Within r2SCAN+U, Li3CrV4O8 [C2/m] is found to have a cell volume of 290.2 Å³, a number of formula units Z of 2 and a volume per atom of 9.070 Å³. Mg2HgZn3Te6 [P3m1, #156] was studied in r²SCAN, where its cell volume (12 atoms) equals 376.5 Å³. Ge2ScGaTe5 [P3m1, #156] was studied in LDA, where its cell volume equals 234.8 Å³ and its number of atoms in the cell equals 9. Within r2SCAN+D4, rhombohedral Bi [R-3m] is found to have a cell volume (hexagonal axes, 6 atoms) of 214.6 Å³. Co3IrGe4 [C2/m, #12] was studied in HSE06, where its cell volume (Z = 2) equals 218.5 Å³. Ti4ZnGaN2 [P-6m2, #187] was studied in r²SCAN, where its cell volume (Z = 1) equals 103.4 Å³ and its volume per atom equals 12.93 Å³. K3MnPb4 [Pmmn, #59] was studied in PBE, where its cell volume (Z = 2) equals 634.2 Å³. Within GFN1-xTB (tight binding), InGa4As5 [I-4m2, #119] is found to have a cell volume of 484.9 Å³ and a number of atoms in the cell of 20. Li3Au3HF5 [Cm] was studied in PBEsol, where its cell volume (Z = 2) equals 282.3 Å³. Within PBEsol, Ni6CuAgGa4 [I4/mmm] is found to have a cell volume (24 atoms) of 287.1 Å³. Nb4SiCN2 [I4/mmm, #139] was studied in PBE, where its cell volume (16 atoms) equals 199.7 Å³. Within MACE-MPA-0 (machine-learned potential), Sc5Al2N7 [R-3m, #166] is found to have a cell volume (hexagonal axes) of 447.0 Å³, a number of atoms in the cell of 42 and a volume per atom of 10.64 Å³.